[r²SCAN+rVV10] C5H9NO2 (space group P2_12_12_1, No. 19): closest H–N contact distance = 1.04 Å, closest C–H contact distance = 1.09 Å, closest C–O contact distance = 1.25 Å
[DFT-r2SCAN] Cs2Cu(SeO4)2·4H2O (space group P2_1/c, No. 14): rigidity modulus = 9.9 GPa, modulus of elasticity = 25.7 GPa, Poisson's ratio = 0.30, theoretical density = 3.42 g cm⁻³, incompressibility K = 21.0 GPa, universal anisotropy index (5G_V/G_R + K_V/K_R − 6) = 0.78
[r²SCAN+rVV10] LaOBr (001) on orthorhombic CsPbBr3 (010): interfacial work of separation = 0.273 J m⁻², minimum interfacial distance = 3.15 Å, interface dipole Δ = -0.244 eV
[DFT-r2SCAN] MgPt4ZnGa2 (space group R-3m): wavelength at the reflectance minimum = 460 nm, reflectance at the dip = 36 %
[r²SCAN+U] cobalt(III) phosphate (space group P2_1/c, No. 14): density-of-states mass of conduction electrons = 12 m₀, effective density of states for electrons at T = 300 K = 9.9e+20 cm⁻³, CB1–CB2 separation within the CBM spin channel = 0.00 eV, hole effective mass = 12 m₀, DOS effective mass m*_DOS (holes) = 14 m₀, effective density of states in the valence band at 300 K = 1.3e+21 cm⁻³
[DFT-r2SCAN] PtGe2O6 (space group P-31m, No. 162): V/N = 10 Å³ per atom
[r²SCAN+rVV10] ordered Rb0.5Na0.5NH2 (space group Pnma, No. 62): closest N–H contact distance = 1.02 Å, closest Na–N contact distance = 2.42 Å, closest Rb–N contact distance = 2.99 Å
[DFT-HSE06] W2Cr(101) surface (space group I4/mmm, No. 139), film thickness 11.6 Å (remark: doubtful: it includes the strain energy of another functional's geometry): specific surface energy = 4.2 J m⁻²